DFT results

formula; space group; system; method; remark; result
rhombohedral Y3Fe2Co6Ni; R-3m, rhombohedral; -; PET-OMat-S (machine-learned potential); -; bulk modulus 109 GPa
rhombohedral Ga3Bi2; R-3c, rhombohedral; -; r2SCAN+rVV10; -; "mean Bader charge (Ga) 0.11 e; mean Bader charge (Bi) -0.17 e"
Sc4CNS2; P2/m; -; r2SCAN meta-GGA; -; "electrons per atom (filled shells, S 3p) 4.8; band centre from the Fermi level (filled shells, S 3p) -4.87 eV"
orthorhombic SrYZn10; Pmmm, orthorhombic; -; r2SCAN meta-GGA; -; formation energy -0.3 eV/atom
rhombohedral KAl(CO3)2; R-3, rhombohedral; evaluated at temperature T = 300 K; r2SCAN meta-GGA; -; "median speed (heat carriers along the worst direction) 2.0 km/s; median lifetime (heat carriers along the worst direction) 7.0 ps"
La3Co4Ga4; I-43m; -; r2SCAN meta-GGA; metallic, and in good metals electrons carry most of the heat; "bulk over shear modulus 1.88; longitudinal sound speed 4.28 km/s; transverse sound speed 2.39 km/s; mean sound speed 2.66 km/s; Debye temperature 296 K; minimum lattice thermal conductivity 0.70 W/(m K)"
triclinic Tl2Ag5F12; P-1, triclinic; -; r2SCAN meta-GGA; -; "nearest neighbours (Ag–F) 2.07 Å; nearest neighbours (Tl–F) 2.14 Å"
triclinic TlHg2PdF8; P-1, triclinic; -; r2SCAN shifted to the HSE06 gap; -; "refractive index at 589 nm (at 16° from a) 1.85; refractive index at 589 nm (at 38° from c) 1.91; refractive index at 589 nm (at 41° from b) 2.00"